CB electrons in 6H-perovskite Ba3ZnSb2O9 was studied in HSE06 + spin-orbit coupling, where its absolute Seebeck coefficient S(T = 900 K) at doping level N = 1e+18 cm⁻³ equals -494 μV/K, its absolute Seebeck coefficient S(T = 900 K) at doping level N = 1e+19 cm⁻³ equals -298 μV/K and its absolute Seebeck coefficient S(T = 900 K) at doping level N = 1e+20 cm⁻³ equals -125 μV/K.
Holes in FePSe (space group P21/c) was studied in r²SCAN + spin-orbit coupling (remark: The undoped crystal's own electrons and holes change the coefficient by 10 μV/K or more up to 10¹⁸ per cm³ at 300 K, up to 10²⁰ at 600 K and up to 10²⁰ at 900 K, and the second set's often at heavier doping and lower temperature too. Those values, of which some even have their sign reversed, hang on the gap, and on giving electrons and holes the same relaxation time. r2SCAN usually makes a gap too narrow. HSE06 gives these bands a gap of 0.94 eV), where its absolute Seebeck coefficient S(T = 900 K) at doping level N = 1e+18 cm⁻³ equals -14 μV/K, its absolute Seebeck coefficient S(T = 900 K) at doping level N = 1e+19 cm⁻³ equals 4 μV/K, its absolute Seebeck coefficient S(T = 900 K) at doping level N = 1e+20 cm⁻³ equals 147 μV/K and its absolute Seebeck coefficient S(T = 900 K) at doping level N = 1e+21 cm⁻³ equals 179 μV/K.
Within HSE06 + spin-orbit coupling, holes in CaNbO2N (calcium niobium oxynitride) (space group Pmc21) is found to have an absolute Seebeck coefficient S(T = 900 K) at doping level N = 1e+18 cm⁻³ of 743 μV/K, an absolute Seebeck coefficient S(T = 900 K) at doping level N = 1e+19 cm⁻³ of 544 μV/K, an absolute Seebeck coefficient S(T = 900 K) at doping level N = 1e+20 cm⁻³ of 347 μV/K and an absolute Seebeck coefficient S(T = 900 K) at doping level N = 1e+21 cm⁻³ of 158 μV/K.
Electrons in MoSBr (space group F-43m) was studied in HSE06 + spin-orbit coupling, where its absolute Seebeck coefficient S(T = 900 K) at doping level N = 1e+18 cm⁻³ equals -686 μV/K, its absolute Seebeck coefficient S(T = 900 K) at doping level N = 1e+19 cm⁻³ equals -488 μV/K, its absolute Seebeck coefficient S(T = 900 K) at doping level N = 1e+20 cm⁻³ equals -292 μV/K and its absolute Seebeck coefficient S(T = 900 K) at doping level N = 1e+21 cm⁻³ equals -110 μV/K.
Within r²SCAN + spin-orbit coupling, holes in PbCN2 (lead cyanamide) (space group Pnma) is found to have an absolute Seebeck coefficient S(T = 900 K) at doping level N = 1e+18 cm⁻³ of 794 μV/K, an absolute Seebeck coefficient S(T = 900 K) at doping level N = 1e+19 cm⁻³ of 596 μV/K, an absolute Seebeck coefficient S(T = 900 K) at doping level N = 1e+20 cm⁻³ of 398 μV/K and an absolute Seebeck coefficient S(T = 900 K) at doping level N = 1e+21 cm⁻³ of 203 μV/K.
CB electrons in ferroelectric strontium bismuth niobate was studied in HSE06 + spin-orbit coupling, where its absolute Seebeck coefficient S(T = 900 K) at doping level N = 1e+18 cm⁻³ equals -670 μV/K, its absolute Seebeck coefficient S(T = 900 K) at doping level N = 1e+19 cm⁻³ equals -472 μV/K, its absolute Seebeck coefficient S(T = 900 K) at doping level N = 1e+20 cm⁻³ equals -275 μV/K and its absolute Seebeck coefficient S(T = 900 K) at doping level N = 1e+21 cm⁻³ equals -98 μV/K.
Holes in Mg3WO6 (magnesium tungsten oxide) (space group R-3) was studied in HSE06 + spin-orbit coupling (remark: The holes are so heavy that they may hop rather than move in bands, which the calculation assumes), where its absolute Seebeck coefficient S(T = 900 K) at doping level N = 1e+18 cm⁻³ equals 844 μV/K, its absolute Seebeck coefficient S(T = 900 K) at doping level N = 1e+19 cm⁻³ equals 646 μV/K, its absolute Seebeck coefficient S(T = 900 K) at doping level N = 1e+20 cm⁻³ equals 447 μV/K and its absolute Seebeck coefficient S(T = 900 K) at doping level N = 1e+21 cm⁻³ equals 248 μV/K.
Within HSE06 + spin-orbit coupling, holes in cubic La2O3 (space group Ia-3) is found to have an absolute Seebeck coefficient S(T = 900 K) at doping level N = 1e+18 cm⁻³ of 811 μV/K, an absolute Seebeck coefficient S(T = 900 K) at doping level N = 1e+19 cm⁻³ of 613 μV/K, an absolute Seebeck coefficient S(T = 900 K) at doping level N = 1e+20 cm⁻³ of 416 μV/K and an absolute Seebeck coefficient S(T = 900 K) at doping level N = 1e+21 cm⁻³ of 225 μV/K.
Within HSE06 + spin-orbit coupling, holes in Pb(OH)Cl (space group C2/m) is found to have an absolute Seebeck coefficient S(T = 900 K) at doping level N = 1e+18 cm⁻³ of 707 μV/K, an absolute Seebeck coefficient S(T = 900 K) at doping level N = 1e+19 cm⁻³ of 509 μV/K, an absolute Seebeck coefficient S(T = 900 K) at doping level N = 1e+20 cm⁻³ of 312 μV/K and an absolute Seebeck coefficient S(T = 900 K) at doping level N = 1e+21 cm⁻³ of 128 μV/K.
Holes in CaBi2O4 (space group Imma) was studied in HSE06 + spin-orbit coupling, where its absolute Seebeck coefficient S(T = 900 K) at doping level N = 1e+18 cm⁻³ equals 736 μV/K, its absolute Seebeck coefficient S(T = 900 K) at doping level N = 1e+19 cm⁻³ equals 537 μV/K, its absolute Seebeck coefficient S(T = 900 K) at doping level N = 1e+20 cm⁻³ equals 340 μV/K and its absolute Seebeck coefficient S(T = 900 K) at doping level N = 1e+21 cm⁻³ equals 147 μV/K.
Within r²SCAN + spin-orbit coupling, CB electrons in RbPO2F2 (rubidium difluorophosphate) (space group Pnma) is found to have an absolute Seebeck coefficient S(T = 900 K) at doping level N = 1e+18 cm⁻³ of -557 μV/K, an absolute Seebeck coefficient S(T = 900 K) at doping level N = 1e+19 cm⁻³ of -360 μV/K and an absolute Seebeck coefficient S(T = 900 K) at doping level N = 1e+20 cm⁻³ of -175 μV/K.
Within HSE06 + spin-orbit coupling, CB electrons in HfSn(PO4)2 (space group C2/m) is found to have an absolute Seebeck coefficient S(T = 900 K) at doping level N = 1e+18 cm⁻³ of -794 μV/K, an absolute Seebeck coefficient S(T = 900 K) at doping level N = 1e+19 cm⁻³ of -596 μV/K, an absolute Seebeck coefficient S(T = 900 K) at doping level N = 1e+20 cm⁻³ of -397 μV/K and an absolute Seebeck coefficient S(T = 900 K) at doping level N = 1e+21 cm⁻³ of -195 μV/K.
Within HSE06 + spin-orbit coupling, holes in IrSb2 (space group P21/c) is found to have an absolute Seebeck coefficient S(T = 900 K) at doping level N = 1e+18 cm⁻³ of 291 μV/K, an absolute Seebeck coefficient S(T = 900 K) at doping level N = 1e+19 cm⁻³ of 438 μV/K, an absolute Seebeck coefficient S(T = 900 K) at doping level N = 1e+20 cm⁻³ of 266 μV/K and an absolute Seebeck coefficient S(T = 900 K) at doping level N = 1e+21 cm⁻³ of 113 μV/K.
Within HSE06 + spin-orbit coupling, holes in GaO (gallium monoxide) (space group P41212) (remark: The holes are so heavy that they may hop rather than move in bands, which the calculation assumes) is found to have an absolute Seebeck coefficient S(T = 900 K) at doping level N = 1e+18 cm⁻³ of 868 μV/K, an absolute Seebeck coefficient S(T = 900 K) at doping level N = 1e+19 cm⁻³ of 670 μV/K, an absolute Seebeck coefficient S(T = 900 K) at doping level N = 1e+20 cm⁻³ of 471 μV/K and an absolute Seebeck coefficient S(T = 900 K) at doping level N = 1e+21 cm⁻³ of 269 μV/K.
Within HSE06 + spin-orbit coupling, holes in Al3BN4 (space group Cm) is found to have an absolute Seebeck coefficient S(T = 900 K) at doping level N = 1e+18 cm⁻³ of 784 μV/K, an absolute Seebeck coefficient S(T = 900 K) at doping level N = 1e+19 cm⁻³ of 586 μV/K, an absolute Seebeck coefficient S(T = 900 K) at doping level N = 1e+20 cm⁻³ of 390 μV/K and an absolute Seebeck coefficient S(T = 900 K) at doping level N = 1e+21 cm⁻³ of 211 μV/K.
Within r²SCAN + spin-orbit coupling, holes in intermetallic YbAuBi (space group P63mc) (remark: The undoped crystal's own electrons and holes change the coefficient by 10 μV/K or more up to 10²¹ per cm³ at 300 K, up to 10²¹ at 600 K and up to 10²¹ at 900 K, and the second set's often at heavier doping and lower temperature too. Those values, of which some even have their sign reversed, hang on the overlap, and on giving electrons and holes the same relaxation time. r2SCAN can close a real gap) is found to have an absolute Seebeck coefficient S(T = 900 K) at doping level N = 1e+18 cm⁻³ of -96 μV/K, an absolute Seebeck coefficient S(T = 900 K) at doping level N = 1e+19 cm⁻³ of -96 μV/K, an absolute Seebeck coefficient S(T = 900 K) at doping level N = 1e+20 cm⁻³ of -97 μV/K and an absolute Seebeck coefficient S(T = 900 K) at doping level N = 1e+21 cm⁻³ of -105 μV/K.
Holes in Al4GeS7 (space group Pmn21) was studied in r²SCAN + spin-orbit coupling, where its absolute Seebeck coefficient S(T = 900 K) at doping level N = 1e+18 cm⁻³ equals 787 μV/K, its absolute Seebeck coefficient S(T = 900 K) at doping level N = 1e+19 cm⁻³ equals 588 μV/K, its absolute Seebeck coefficient S(T = 900 K) at doping level N = 1e+20 cm⁻³ equals 390 μV/K and its absolute Seebeck coefficient S(T = 900 K) at doping level N = 1e+21 cm⁻³ equals 187 μV/K.
Within r²SCAN + spin-orbit coupling, CB electrons in Y2CdGe2 (yttrium cadmium germanide) (space group P4/mbm) (remark: The undoped crystal's own electrons and holes change the coefficient by 10 μV/K or more up to 10²¹ per cm³ at 300 K, up to 10²¹ at 600 K and up to 10²¹ at 900 K, and the second set's often at heavier doping and lower temperature too. Those values, of which some even have their sign reversed, hang on the overlap, and on giving electrons and holes the same relaxation time. r2SCAN can close a real gap. HSE06 gives these bands no gap) is found to have an absolute Seebeck coefficient S(T = 900 K) at doping level N = 1e+18 cm⁻³ of 6 μV/K, an absolute Seebeck coefficient S(T = 900 K) at doping level N = 1e+19 cm⁻³ of 6 μV/K, an absolute Seebeck coefficient S(T = 900 K) at doping level N = 1e+20 cm⁻³ of 6 μV/K and an absolute Seebeck coefficient S(T = 900 K) at doping level N = 1e+21 cm⁻³ of 7 μV/K.
Within r²SCAN + spin-orbit coupling, CB electrons in Na2TeO4 (sodium tellurate) (space group Pbcn) is found to have an absolute Seebeck coefficient S(T = 900 K) at doping level N = 1e+18 cm⁻³ of -560 μV/K, an absolute Seebeck coefficient S(T = 900 K) at doping level N = 1e+19 cm⁻³ of -363 μV/K and an absolute Seebeck coefficient S(T = 900 K) at doping level N = 1e+20 cm⁻³ of -176 μV/K.
Within r²SCAN + spin-orbit coupling, CB electrons in CuGa3As2Te2 (space group P-4m2) (remark: The undoped crystal's own electrons and holes change the coefficient by 10 μV/K or more up to 10¹⁸ per cm³ at 600 K and up to 10¹⁹ at 900 K, and the second set's often at heavier doping and lower temperature too. Those values hang on the gap, and on giving electrons and holes the same relaxation time. r2SCAN usually makes a gap too narrow. HSE06 gives these bands a gap of 0.80 eV) is found to have an absolute Seebeck coefficient S(T = 900 K) at doping level N = 1e+18 cm⁻³ of -193 μV/K, an absolute Seebeck coefficient S(T = 900 K) at doping level N = 1e+19 cm⁻³ of -260 μV/K and an absolute Seebeck coefficient S(T = 900 K) at doping level N = 1e+20 cm⁻³ of -160 μV/K.
Within r²SCAN + spin-orbit coupling, holes in Sr2Ca3P4 (space group P21/c) (remark: The undoped crystal's own electrons and holes change the coefficient by 10 μV/K or more up to 10¹⁹ per cm³ at 900 K, and the second set's often at heavier doping and lower temperature too. Those values hang on the gap, and on giving electrons and holes the same relaxation time. r2SCAN usually makes a gap too narrow. HSE06 gives these bands a gap of 1.53 eV) is found to have an absolute Seebeck coefficient S(T = 900 K) at doping level N = 1e+18 cm⁻³ of 249 μV/K, an absolute Seebeck coefficient S(T = 900 K) at doping level N = 1e+19 cm⁻³ of 535 μV/K, an absolute Seebeck coefficient S(T = 900 K) at doping level N = 1e+20 cm⁻³ of 350 μV/K and an absolute Seebeck coefficient S(T = 900 K) at doping level N = 1e+21 cm⁻³ of 157 μV/K.
CB electrons in Ag2MgO4 (silver magnesium oxide) (space group I41/a) was studied in r²SCAN + spin-orbit coupling (remark: The undoped crystal's own electrons and holes change the coefficient by 10 μV/K or more up to 10¹⁸ per cm³ at 900 K, and the second set's often at heavier doping and lower temperature too. Those values hang on the gap, and on giving electrons and holes the same relaxation time. r2SCAN usually makes a gap too narrow), where its absolute Seebeck coefficient S(T = 900 K) at doping level N = 1e+18 cm⁻³ equals -709 μV/K, its absolute Seebeck coefficient S(T = 900 K) at doping level N = 1e+19 cm⁻³ equals -542 μV/K, its absolute Seebeck coefficient S(T = 900 K) at doping level N = 1e+20 cm⁻³ equals -346 μV/K and its absolute Seebeck coefficient S(T = 900 K) at doping level N = 1e+21 cm⁻³ equals -165 μV/K.
Within r²SCAN + spin-orbit coupling, holes in Sr2In2O5 (strontium indium oxide) (space group C2/m) is found to have an absolute Seebeck coefficient S(T = 900 K) at doping level N = 1e+18 cm⁻³ of 805 μV/K, an absolute Seebeck coefficient S(T = 900 K) at doping level N = 1e+19 cm⁻³ of 606 μV/K, an absolute Seebeck coefficient S(T = 900 K) at doping level N = 1e+20 cm⁻³ of 408 μV/K and an absolute Seebeck coefficient S(T = 900 K) at doping level N = 1e+21 cm⁻³ of 213 μV/K.
Within HSE06 + spin-orbit coupling, CB electrons in LiNb3O8 (lithium triniobate) (space group C2/c) is found to have an absolute Seebeck coefficient S(T = 900 K) at doping level N = 1e+18 cm⁻³ of -734 μV/K, an absolute Seebeck coefficient S(T = 900 K) at doping level N = 1e+19 cm⁻³ of -536 μV/K, an absolute Seebeck coefficient S(T = 900 K) at doping level N = 1e+20 cm⁻³ of -338 μV/K and an absolute Seebeck coefficient S(T = 900 K) at doping level N = 1e+21 cm⁻³ of -145 μV/K.
Within HSE06 + spin-orbit coupling, CB electrons in AgZn2BO4 (space group I-42m) is found to have an absolute Seebeck coefficient S(T = 900 K) at doping level N = 1e+18 cm⁻³ of -496 μV/K, an absolute Seebeck coefficient S(T = 900 K) at doping level N = 1e+19 cm⁻³ of -300 μV/K and an absolute Seebeck coefficient S(T = 900 K) at doping level N = 1e+20 cm⁻³ of -127 μV/K.
Within HSE06 + spin-orbit coupling, holes in MgIn2GeN4 (space group I-42m) is found to have an absolute Seebeck coefficient S(T = 900 K) at doping level N = 1e+18 cm⁻³ of 793 μV/K, an absolute Seebeck coefficient S(T = 900 K) at doping level N = 1e+19 cm⁻³ of 595 μV/K, an absolute Seebeck coefficient S(T = 900 K) at doping level N = 1e+20 cm⁻³ of 399 μV/K and an absolute Seebeck coefficient S(T = 900 K) at doping level N = 1e+21 cm⁻³ of 218 μV/K.
Within HSE06 + spin-orbit coupling, electrons in CaIn2S4 (space group Cccm) is found to have an absolute Seebeck coefficient S(T = 900 K) at doping level N = 1e+18 cm⁻³ of -636 μV/K, an absolute Seebeck coefficient S(T = 900 K) at doping level N = 1e+19 cm⁻³ of -440 μV/K, an absolute Seebeck coefficient S(T = 900 K) at doping level N = 1e+20 cm⁻³ of -259 μV/K and an absolute Seebeck coefficient S(T = 900 K) at doping level N = 1e+21 cm⁻³ of -100 μV/K.
CB electrons in RbSbO2 (space group C2/c) was studied in HSE06 + spin-orbit coupling, where its absolute Seebeck coefficient S(T = 900 K) at doping level N = 1e+18 cm⁻³ equals -633 μV/K, its absolute Seebeck coefficient S(T = 900 K) at doping level N = 1e+19 cm⁻³ equals -435 μV/K, its absolute Seebeck coefficient S(T = 900 K) at doping level N = 1e+20 cm⁻³ equals -242 μV/K and its absolute Seebeck coefficient S(T = 900 K) at doping level N = 1e+21 cm⁻³ equals -88 μV/K.
Within r²SCAN + spin-orbit coupling, holes in half-Heusler MgCuSb (remark: The undoped crystal's own electrons and holes change the coefficient by 10 μV/K or more up to 10²¹ per cm³ at 300 K, up to 10²¹ at 600 K and up to 10²¹ at 900 K, and the second set's often at heavier doping and lower temperature too. Those values hang on the overlap, and on giving electrons and holes the same relaxation time. r2SCAN can close a real gap. HSE06 gives these bands no gap) is found to have an absolute Seebeck coefficient S(T = 900 K) at doping level N = 1e+18 cm⁻³ of 0 μV/K, an absolute Seebeck coefficient S(T = 900 K) at doping level N = 1e+19 cm⁻³ of 1 μV/K, an absolute Seebeck coefficient S(T = 900 K) at doping level N = 1e+20 cm⁻³ of 4 μV/K and an absolute Seebeck coefficient S(T = 900 K) at doping level N = 1e+21 cm⁻³ of 33 μV/K.
Within r²SCAN + spin-orbit coupling, holes in CsH5P2O6 (space group C2/c) (remark: The holes are so heavy that they may hop rather than move in bands, which the calculation assumes) is found to have an absolute Seebeck coefficient S(T = 900 K) at doping level N = 1e+18 cm⁻³ of 828 μV/K, an absolute Seebeck coefficient S(T = 900 K) at doping level N = 1e+19 cm⁻³ of 630 μV/K, an absolute Seebeck coefficient S(T = 900 K) at doping level N = 1e+20 cm⁻³ of 432 μV/K and an absolute Seebeck coefficient S(T = 900 K) at doping level N = 1e+21 cm⁻³ of 233 μV/K.
Within HSE06 + spin-orbit coupling, CB electrons in La2HfN2Se2 (space group I4/mmm) is found to have an absolute Seebeck coefficient S(T = 900 K) at doping level N = 1e+18 cm⁻³ of -595 μV/K, an absolute Seebeck coefficient S(T = 900 K) at doping level N = 1e+19 cm⁻³ of -397 μV/K, an absolute Seebeck coefficient S(T = 900 K) at doping level N = 1e+20 cm⁻³ of -206 μV/K and an absolute Seebeck coefficient S(T = 900 K) at doping level N = 1e+21 cm⁻³ of -82 μV/K.
Holes in Li2PtH6 (lithium hexahydridoplatinate(IV)) (space group Fm-3m) was studied in r²SCAN + spin-orbit coupling, where its absolute Seebeck coefficient S(T = 900 K) at doping level N = 1e+18 cm⁻³ equals 827 μV/K, its absolute Seebeck coefficient S(T = 900 K) at doping level N = 1e+19 cm⁻³ equals 628 μV/K, its absolute Seebeck coefficient S(T = 900 K) at doping level N = 1e+20 cm⁻³ equals 430 μV/K and its absolute Seebeck coefficient S(T = 900 K) at doping level N = 1e+21 cm⁻³ equals 232 μV/K.